Simulation summary

Ag$_{2}$ZnIn$_{2}$S$_{5}$ [Cm, no. 8] was studied in GW (G0W0@r2SCAN), where its QP renormalization factor Z$_{VBM}$ equals 0.75 and its quasiparticle weight at the conduction band minimum equals 0.79.